Calculated properties

Crystal; Symmetry; Method; Chroma C*; Lightness L*; Redness a*; Yellowness b*; Least plasma energy over polarisations [eV]; Ratio of the second-greatest to the greatest of the three principal plasma energies
Ta2WFe; Fm-3m, No. 225; DFT (r2SCAN); 5; 84; -2; 5; 3.88; 0.99